DFT (r2SCAN) run on La2MnIr3P4 [P-4m2, tetragonal] finished: shear modulus = 73.0 GPa, Young's modulus = 189 GPa, Poisson ratio = 0.29, density = 9.93 g/cm³, hydrostatic bulk modulus = 153 GPa, universal anisotropy index = 0.12